DFT results

Compound; Symmetry; Case; Theory; Remark; Result
monoclinic CsNaMoS4; P21/m; -; r2SCAN with spin–orbit coupling; -; "spin-splitting energy ΔE (VB) 0.00 meV; valence-band linear Rashba/Dresselhaus spin-splitting coefficient 0.00 eV Å; conduction-band spin splitting Δc 0.00 meV; k-linear conduction-band spin-splitting coefficient 0.00 eV Å"
rhombohedral ZnAlSbSe; R3m; -; GGA-PBEsol; -; K0 55 GPa
tetragonal Mg12CuIn3; P4/mmm; -; r²SCAN; -; "ε1 at 633 nm -28; absorptive part ε2 of the complex permittivity for 633 nm light 13"
Bi2InS4I; C2/m; +1.5% biaxial strain in the (001) plane; HSE; -; calculated minimum direct band gap 2.083 eV
tetragonal ScRhPt2; P4/mmm; -; r²SCAN; -; formation energy from the elements -0.98 eV atom⁻¹
P21/c ZnAs2 (100)/F-43m ZnSe (100) interface; -; -; r2SCAN+rVV10 with HSE06 band edges; -; "hole barrier from ZnAs2 into ZnSe 0.54 eV; electron barrier from ZnSe into ZnAs2 -0.92 eV"
tetragonal Sr2CuAu3Sb4; P-4m2; -; r2SCAN+rVV10; -; "average Bader volume of Sr 20.2 Å^3; average Bader volume of Cu 16.9 Å^3; average Bader volume of Au 26.8 Å^3; average Bader volume of Sb 27.3 Å^3"
wakefieldite (YVO4); -; O-site vacancy; DD-RSH-CAM; further charges may be stable; "ε(+/2+) − Ev 2.44 eV; Ec − ε(+/2+) 3.88 eV; ε(0/+) − Ev 4.78 eV; donor ionization energy (0/+) 1.54 eV"
triclinic AgAuN4Te2; P-1; uniaxially strained by +1.5% along [010]; r2SCAN+D3(BJ); doubtful: the cell isn't fully relaxed; calculated minimum direct band gap 1.002 eV
cubic perovskite TlMnCl3; Pm-3m; -; r2SCAN+rVV10; in its own antiferromagnetic order; magnetic moment 0.00 μ_B/atom
CoNi4Cu2; C2/m; -; HSE; doubtful: the cell isn't fully relaxed; "density of electronic states g(E) within roughly 0.4 eV on either side of the Fermi level 0.280 states/eV per atom; spin polarization near the Fermi level -25.93 %; largest local spin magnetic moment μ_spin 2.151 μ_B; mixing energy relative to Co5Cu2 and Ni5Cu2 in the C2/m structure -3.647 meV/atom"
rhombohedral Y8Ge3PSe3; R-3m; -; r2SCAN+rVV10; -; "Vzz(Se) -3.21 ×10²¹ V/m²; Se quadrupolar asymmetry parameter ηQ 0.02"
orthorhombic NiRh2Se2; Ibam; -; r²SCAN; -; formation energy from the elements -0.27 eV atom⁻¹
tetragonal CaLa2MgN; P4/mmm; -; r2SCAN+rVV10; -; "plasma frequency 3.21 eV; RMS Fermi velocity 3.55 ×10⁵ m/s; ρ0λ product 17.7 ×10⁻¹⁶ Ω m²; plasma frequency along the direction where it is lowest 3.10 eV; largest intraband plasma frequency 3.41 eV; ρλ product along the best axis 17.6 ×10⁻¹⁶ Ω m²"
R3m KNO3 (11-20)/P-3m1 CaMg2Sb2 (0001) interface; -; -; r2SCAN+rVV10 with HSE06 band edges; -; "hole barrier from KNO3 into CaMg2Sb2 -4.88 eV; electron barrier from CaMg2Sb2 into KNO3 -1.00 eV"
orthorhombic CuIr3; Cmmm; +2.4% strain along [100], no Poisson relaxation; HSE; -; "density of electronic states g(E) within roughly 0.2 eV on either side of the Fermi level 1.027 states/eV per atom; avg. Fermi velocity vF 4.231 10⁵ m/s; strain energy 11.34 meV/atom; uniaxial normal stress (compression negative) 10.58 GPa"
monoclinic Ba3GeSe4; Pm; -; r2SCAN+rVV10; -; "E_above_hull 123 meV/atom; atomisation energy per atom 4.47 eV atom⁻¹; D_calc 5.02 g/cm3"
monoclinic KC6OF5·2H2O; C2/c; -; r2SCAN+rVV10; -; "shear elastic modulus 6.4 GPa; elastic modulus 17.7 GPa; Poisson's ratio 0.37; D_calc 2.06 g/cm3; B 22.7 GPa; elastic anisotropy index Aᵁ 2.8"
tetragonal Sm2ZnIn; P4/mmm; -; GGA-PBEsol; -; lowest zone-centre optic mode frequency (negative when imaginary) 76.87 cm^-1
tetragonal ZrVSb; I4/mmm; -; r²SCAN; without LO-TO splitting; highest phonon wavenumber at q = 0 (without LO–TO splitting) 286 cm^-1
orthorhombic SrMg2MoN4; Pmn21; -; r²SCAN; -; "phonon cutoff frequency 905 cm^-1; highest longitudinal-optic mode frequency at the Brillouin zone centre 905 cm^-1; phonon band centre 383 cm^-1; ΘD from the first moment of the phonon DOS 735 K; widest gap in the phonon density of states 119 cm^-1; zero-point vibrational energy 71.3 meV/atom"
WCoBe; Cmcm; -; r²SCAN; -; magnetic moment 0.59 μ_B/atom
orthorhombic ZrSnTe3; Fddd; -; r²SCAN; -; formation energy from the elements -0.71 eV atom⁻¹
trigonal ordered Cs0.5Rb0.5ZnP(11-20) slab; P-3m1; 4.1 Å slab; LDA; -; surface ionization energy 2.82 eV